Simulation summary

TlNiInBr6 in P312 by r²SCAN+U+rVV10 → ΔHf -0.85 eV atom⁻¹